Simulation summary

Task: estimate the PBE result for a freestanding sheet of TiSnSe4 (space group P2/m) (2 monolayers) (remark: doubtful: it includes the strain energy of another functional's geometry).
Answer: energy of cleavage 0.01 J m-2

Task: estimate the r²SCAN+U result for lead iron tantalate (space group R3m).
Answer: crystallographic density D_x 9.51 g/cm^3 and energy relative to competing phases 36 meV atom⁻¹

Q: What does r2SCAN give for vanadyl arsenate (space group P4/n)?
A: The static dielectric constant ε_0 is 13.7.

Task: estimate the r²SCAN, of the electrons alone result for NaTlCO3 (space group C2/m).
Answer: birefringence Δn 0.335 and refractive index (RI) 1.930

Task: estimate the PET-MAD, by heating in classical dynamics result for Ga2Al7 (space group Cmmm) (temperature: 800).
Answer: T_s (first symmetry-changing transition of the MD-averaged structure, universal ML potential) 225 K

Task: estimate the PET-OMat-S (machine-learned potential) result for HfZr2N3 (space group I4/mmm).
Answer: elastic constant C44 100.7 GPa, Hill-averaged Poisson ratio 0.270, v_L (polycrystal) 6.670 km/s, S-wave velocity of the polycrystalline material 3.742 km/s and Θ_D (elastic) 541.8 K

Q: What does r²SCAN+rVV10 give for NaBF4 (space group I41/a)?
A: The magnetization M is 0.00 μB per atom.

Q: What does PBEsol give for TaTiRu2 (space group P4/mmm)?
A: The Θ_D (elastic) is 366.0 K.